Calculated properties

formula, space group, method, result
rock-salt NbC, -, MS2, unit cell volume 88.80 Å³; number of atoms in the cell 8; volume per atom 11.10 Å³
NiAgAl5, R3m, DFT (PBEsol), "volume of the conventional unit cell (hexagonal axes, Z = 3) 319.7 Å³"
VWO5, I4mm, DFT (LDA), unit cell volume 222.5 Å³; number of atoms in the cell 14
rock-salt SnSe, Fm-3m, DFT (PBEsol), unit-cell volume (8 atoms) 209.7 Å³
vacancy-ordered double perovskite K2HfCl6, -, DFT (PBEsol), unit cell volume (36 atoms) 963.5 Å³
Co2Ni2Cu, R3m, PET-OMat-S (machine-learned potential), conventional cell volume (hexagonal axes) 164.8 Å³; number of formula units Z 3; volume per atom 10.99 Å³
ScCu2GaO4, P2/m, DFT (PBE), volume of the unit cell 98.43 Å³; number of atoms in the cell 8; volume per atom 12.30 Å³
SrPb3Po4, Pm-3m, vdW-DF-C09, cell volume V (8 atoms) 294.2 Å³
RbKNaSb, F-43m, r2SCAN+rVV10, volume of the unit cell 537.1 Å³; number of atoms in the cell 16; volume per atom 33.57 Å³
Si2GeC, P-4m2, PET-OMAD-S (machine-learned potential), unit cell volume 59.91 Å³; number of atoms in the cell 4; volume per atom 14.98 Å³
NaBe4P3, R-3m, r2SCAN+rVV10, "conventional cell volume (hexagonal axes, Z = 3) 342.7 Å³"
BaRu2Sn, R-3m, DFT (PBEsol), cell volume V (hexagonal axes) 309.5 Å³; number of formula units Z 3; volume per atom 25.79 Å³
CoIr2PdSi4, Pm, DFT (PBEsol), volume of the conventional unit cell (Z = 1) 108.6 Å³; volume per atom 13.57 Å³
Cr2SO6, P42/mnm, PBE+U, cell volume V (18 atoms) 168.1 Å³
cubic PbF2, -, RPBE, conventional cell volume (Z = 4) 228.4 Å³
full-Heusler Ru2VGe, -, PBE+D3, unit cell volume (Z = 4) 211.8 Å³